DFT results

tetragonal Dy2Pd2Cd (space group P4/mbm, #127) was studied in DFT (r2SCAN), where its vib. free energy (50 K) equals 16 meV atom⁻¹, its vib. free energy (100 K) equals 8 meV atom⁻¹, its vib. free energy (200 K) equals -24 meV atom⁻¹, its vib. free energy (298 K) equals -67 meV atom⁻¹, its vib. free energy (600 K) equals -244 meV atom⁻¹ and its vib. free energy (1000 K) equals -540 meV atom⁻¹.
normal spinel MgAl2O4 was studied in DFT (r2SCAN), where its vib. free energy (50 K) equals 88 meV atom⁻¹, its vib. free energy (100 K) equals 88 meV atom⁻¹, its vib. free energy (200 K) equals 84 meV atom⁻¹, its vib. free energy (298 K) equals 76 meV atom⁻¹, its vib. free energy (600 K) equals 17 meV atom⁻¹ and its vib. free energy (1000 K) equals -113 meV atom⁻¹.
Within r²SCAN+rVV10, tetragonal Ba2OTe (space group P4/nmm, #129) is found to have a vib. free energy (50 K) of 24 meV atom⁻¹, a vib. free energy (100 K) of 17 meV atom⁻¹, a vib. free energy (200 K) of -10 meV atom⁻¹, a vib. free energy (298 K) of -48 meV atom⁻¹, a vib. free energy (600 K) of -209 meV atom⁻¹ and a vib. free energy (1000 K) of -481 meV atom⁻¹.
Within DFT (r2SCAN), KBe2(BO3)F2 (space group R-3c) is found to have a vib. free energy (50 K) of 98 meV atom⁻¹, a vib. free energy (100 K) of 96 meV atom⁻¹, a vib. free energy (200 K) of 88 meV atom⁻¹, a vib. free energy (298 K) of 73 meV atom⁻¹, a vib. free energy (600 K) of -1 meV atom⁻¹ and a vib. free energy (1000 K) of -149 meV atom⁻¹.
orthorhombic Mg3CdO4 (space group Cmmm, #65) was studied in DFT (r2SCAN), where its vib. free energy (50 K) equals 63 meV atom⁻¹, its vib. free energy (100 K) equals 62 meV atom⁻¹, its vib. free energy (200 K) equals 55 meV atom⁻¹, its vib. free energy (298 K) equals 40 meV atom⁻¹, its vib. free energy (600 K) equals -42 meV atom⁻¹ and its vib. free energy (1000 K) equals -207 meV atom⁻¹.
rhombohedral SrHgO2 (space group R-3m, #166) was studied in DFT (r2SCAN), where its vib. free energy (50 K) equals 45 meV atom⁻¹, its vib. free energy (100 K) equals 41 meV atom⁻¹, its vib. free energy (200 K) equals 22 meV atom⁻¹, its vib. free energy (298 K) equals -6 meV atom⁻¹, its vib. free energy (600 K) equals -130 meV atom⁻¹ and its vib. free energy (1000 K) equals -353 meV atom⁻¹.
orthorhombic Zr3O3N2 (space group Cmcm, #63) was studied in DFT (r2SCAN), where its vib. free energy (50 K) equals 70 meV atom⁻¹, its vib. free energy (100 K) equals 68 meV atom⁻¹, its vib. free energy (200 K) equals 61 meV atom⁻¹, its vib. free energy (298 K) equals 46 meV atom⁻¹, its vib. free energy (600 K) equals -35 meV atom⁻¹ and its vib. free energy (1000 K) equals -197 meV atom⁻¹.
Within DFT (r2SCAN), cubic Li2MgSi (space group P-43m, #215) is found to have a vib. free energy (50 K) of 48 meV atom⁻¹, a vib. free energy (100 K) of 47 meV atom⁻¹, a vib. free energy (200 K) of 36 meV atom⁻¹, a vib. free energy (298 K) of 17 meV atom⁻¹, a vib. free energy (600 K) of -83 meV atom⁻¹ and a vib. free energy (1000 K) of -274 meV atom⁻¹.